Simulation summary

Crystal	Symmetry	Method	Result
Li$_2$MgZnCl$_6$ (lithium magnesium zinc chloride)	R3, no. 146	HSE06 hybrid DFT	calculated E$_{gap}$ 5.64 eV
NpOs$_2$Si$_2$ (neptunium osmium silicide)	I4/mmm, no. 139	r2SCAN meta-GGA	imaginary part of the dielectric constant due to interband transitions at 0.5 eV 39; imaginary part of the dielectric constant due to interband transitions at 0.75 eV 36; imaginary part of the dielectric constant due to interband transitions at 1 eV 30; imaginary part of the dielectric constant due to interband transitions at 1.25 eV 21; imaginary part of the dielectric constant due to interband transitions at 1.5 eV 20; imaginary part of the dielectric constant due to interband transitions at 2 eV 14
Fm-3m Rh(100) on C2/m TaSb2(20-1), fit 3	-	r²SCAN+rVV10	interface separation energy 3.42 J/m²; minimum atom–atom distance between film and substrate 2.42 Å; contact potential difference Φ(Rh) − Φ(TaSb$_2$) 0.344 eV
BiSn$_4$Te$_2$Se	P2/m, no. 10	r²SCAN+rVV10	bismuth 6s density of states at the Fermi energy per eV per bismuth atom 0.020; bismuth 6p density of states at the Fermi energy per eV per bismuth atom 0.67; tin 5s density of states at the Fermi energy per eV per tin atom 0.16; tin 5p density of states at the Fermi energy per eV per tin atom 0.21; tellurium 5s density of states at the Fermi energy per eV per tellurium atom 0.025; tellurium 5p density of states at the Fermi energy per eV per tellurium atom 0.35